Simulation summary

r2SCAN predicts that CaPtCuSi<sub>2</sub> in #119 has a width of the energy range where the principal components of Re ε differ in sign of 0.00 eV and an average imaginary part of the interband relative permittivity (800–2500 nm) of 27.